When Cs2US2F2 (C2/m) is calculated with r²SCAN+rVV10, the E_f is -2.6 eV atom⁻¹.
When ZnCoF5 (P21/c) is calculated with r²SCAN+U, the E_f is -2.3 eV atom⁻¹.
When SnIn4S7 (P-3m1) is calculated with r²SCAN+rVV10, the E_f is -0.7 eV atom⁻¹.
We ran BEEF-vdW on BaRhSnGe2 (I4mm) and found that its E_f is -0.5 eV atom⁻¹.
We ran r2SCAN on Nb11WB12O (Amm2) (nonmagnetic calculation) and found that its E_f is -0.8 eV atom⁻¹.
We ran r2SCAN on LiNb2O5 (Cmcm) and found that its E_f is -2.8 eV atom⁻¹.
When K4AgBiTe (R3m) is calculated with r²SCAN+rVV10, the E_f is -0.6 eV atom⁻¹.
When CdSn2I6 (C2/m) is calculated with r²SCAN+rVV10, the E_f is -0.6 eV atom⁻¹.
We ran r²SCAN+rVV10 on C4H4Mo2N2O6 (Pbca) and found that its E_f is -0.9 eV atom⁻¹.
We ran r2SCAN on Sb2SnTeSe4 (P1) and found that its E_f is -0.2 eV atom⁻¹.
We ran PET-OMat-S (machine-learned potential) on oP10-CrB4 and found that its E_f is -0.3 eV atom⁻¹.
We ran r2SCAN on Sc6Co2Au (Immm) and found that its E_f is -0.3 eV atom⁻¹.
When In4Al2NAs5 (Pm) is calculated with HSE06, the E_f is -0.3 eV atom⁻¹.
We ran r²SCAN+U on DyMn2O5 (Pbam) and found that its E_f is -2.7 eV atom⁻¹.
We ran MS-PBEl on Ag2GeO3 (Cmc2_1) (remark: doubtful: it includes the strain energy of another functional's geometry) and found that its E_f is -0.8 eV atom⁻¹.
We ran r²SCAN+U+rVV10 on C20H28MnNa2O26 (C2/m) and found that its E_f is -0.9 eV atom⁻¹.